DFT results

DFT-PBEsol gives gadolinium cobalt telluride (Gd$_6$CoTe$_2$) (#189) (-2% uniaxial strain parallel to [0001]) an atomic volume of 25.5 Å^3/atom. PET-OMat-S (machine-learned potential) gives calcium rhodium iron germanide (CaRhFeGe$_2$) (#119) an atomic volume of 17.5 Å^3/atom.